According to hybrid DFT (HSE06), ZnGeMoO6 (Pbcn) has a magnetic moment of 0.00 Bohr magnetons per atom.

According to DFT (r2SCAN), CrPd6Te (P4/mmm) has a magnetic moment of 0.00 Bohr magnetons per atom.

At the DFT (r2SCAN) level, monoclinic Fe3PdNi6(100) (P2_1/m, No. 11) (12.6 Å film) shows a magnetic moment of 1.39 Bohr magnetons per atom.

According to r2SCAN+rVV10, trigonal Ca4Zn2Sb2Te3 (P-3m1, No. 164) has a magnetic moment of 0.00 Bohr magnetons per atom.

At the SOGGA level, tetragonal SnPtNi6 (P4/mmm, No. 123) shows a magnetic moment of 0.24 Bohr magnetons per atom.

According to r2SCAN+U, Li3Fe(BO3)2 (P-1) has a magnetic moment of 0.00 Bohr magnetons per atom.

At the DFT (r2SCAN) level, rhombohedral ScNbC2 (R-3m, No. 166) shows a magnetic moment of 0.00 Bohr magnetons per atom.

According to r2SCAN+rVV10, tetragonal Mg4Te3I2 (I-4m2, No. 119) has a magnetic moment of 0.00 Bohr magnetons per atom.

At the DFT (r2SCAN) level, KCdCrBr6 (P312) (-1% biaxial strain in the (0001) plane) shows a magnetic moment of 0.33 Bohr magnetons per atom.

According to DFT (r2SCAN), cubic NaBa4Am3O12 (Im-3m, No. 229) has a magnetic moment of 0.00 Bohr magnetons per atom.

According to DFT-PBEsol, monoclinic RbKCo4Te4 (C2/m, No. 12) (spins alternating (110) planes) has a magnetic moment of 0.00 Bohr magnetons per atom.

At the DFT-PBEsol level, tetragonal MnCoZn2 (P4/mmm, No. 123) shows a magnetic moment of 1.07 Bohr magnetons per atom.

At the DFT (r2SCAN) level, monoclinic ZrMo2Mn9 (Cm, No. 8) shows a magnetic moment of 0.35 Bohr magnetons per atom.

At the N12 level, monoclinic MoPO5 (C2/c, No. 15) (at 8 GPa) shows a magnetic moment of 0.14 Bohr magnetons per atom.

At the r2SCAN+rVV10 level, monoclinic antimony phosphide (SbP) (P2/m, No. 10) shows a magnetic moment of 0.00 Bohr magnetons per atom.

According to DFT (r2SCAN), monoclinic Fe2PtO (C2, No. 5) has a magnetic moment of 1.93 Bohr magnetons per atom.

According to DFT (r2SCAN), tetragonal TaV2Pt (P4_2/mmc, No. 131) has a magnetic moment of 0.00 Bohr magnetons per atom.

According to r2SCAN+U, Y2AlCrO6 (P21/c) has a magnetic moment of 0.00 Bohr magnetons per atom.

At the r2SCAN+rVV10 level, RbAgMnSe2 (Cmme) shows a magnetic moment of 0.00 Bohr magnetons per atom.

According to DFT (r2SCAN), tetragonal W2CrMn5B2 (P4/mbm, No. 127) has a magnetic moment of 0.00 Bohr magnetons per atom.

According to DFT (r2SCAN), tetragonal FePd12Sn3 (P4/mmm, No. 123) has a magnetic moment of 0.30 Bohr magnetons per atom.

At the DFT-PBEsol level, tetragonal TiAlV2Pd12 (I4/mmm, No. 139) shows a magnetic moment of 0.10 Bohr magnetons per atom.

According to DFT (r2SCAN), tetragonal Mn4Pd5Zn (P4/mmm, No. 123) has a magnetic moment of 0.00 Bohr magnetons per atom.

At the DFT (r2SCAN) level, FeIr4In3 (P4/mmm) shows a magnetic moment of 0.56 Bohr magnetons per atom.

According to DFT (r2SCAN), Zn3As2O6 (P21/c) has a magnetic moment of 0.00 Bohr magnetons per atom.

According to r2SCAN+rVV10, Ag2RuCl6 (P-1) has a magnetic moment of 0.00 Bohr magnetons per atom.

According to DFT-PBEsol, tetragonal BaMn2Sb2 (I4/mmm, No. 139) (+2% uniaxial strain along [100]) (remark: not the ground state) has a magnetic moment of 1.43 Bohr magnetons per atom.

At the revTPSS level, Hf2MnRu (Fm-3m) (on the lattice of Ta2MnRu) shows a magnetic moment of 0.06 Bohr magnetons per atom.

According to DFT (r2SCAN), monoclinic Cu2MnS2 (C2, No. 5) has a magnetic moment of 0.00 Bohr magnetons per atom.

At the DFT (r2SCAN) level, hexagonal ThFe4Co (P-6m2, No. 187) shows a magnetic moment of 1.81 Bohr magnetons per atom.

At the r2SCAN+rVV10 level, tetragonal ScSiTe (P4/nmm, No. 129) shows a magnetic moment of 0.00 Bohr magnetons per atom.

At the DFT (r2SCAN) level, tetragonal ScHfZnIn (P4mm, No. 99) shows a magnetic moment of 0.06 Bohr magnetons per atom.